First-principles data

Formula; Symmetry; Method; Figure of merit zT at 900 K and optimal hole doping, with κl scaled from its 300 K value
tantalum(IV) iodide; No. 12; derived from AMSET without the carriers' screening of phonons (r²SCAN's bands fitted to HSE06's, with spin-orbit coupling), and from the phonons' Boltzmann equation (r²SCAN+rVV10); 0.924
Ba2 Br1 Sb1; No. 166; derived from AMSET without the carriers' screening of phonons (r²SCAN's bands fitted to HSE06's, with spin-orbit coupling), and from the phonons' Boltzmann equation (r²SCAN+rVV10); 0.278